Simulation summary

r2SCAN+rVV10 predicts that NaLiZnBr4 (Pc) has a calculated least direct gap of 4.45 eV.

HSE06 gives Cs2RbInF6 (Fm-3m) a calculated least direct gap of 7.91 eV.

r2SCAN+rVV10 predicts that CsSbB6O12 (R-3) has a calculated least direct gap of 5.60 eV.

HSE06 predicts that KNaZn2Sb2 (P-3m1) has a calculated least direct gap of 1.43 eV.

HSE06 predicts that Rb2Se2 (P-62m) has a calculated least direct gap of 2.19 eV.

Experiment gives BaGa2Se4 (Cccm) a density of 4.78 g/cm³ (SrAl2Se4 type, directly measured density). HSEsol predicts that BaGa2Se4 (Cccm) has a calculated least direct gap of 2.89 eV, a density of 4.97 g/cm³ and an energy above competing phases of -40 meV/atom.

LDA predicts that lithium aluminum iodide (LiAlI4) (P-42c) has a calculated least direct gap of 3.34 eV.

HSE06 predicts that BaPdO2 (Cmcm) has a calculated least direct gap of 2.43 eV and a density of 6.64 g/cm³.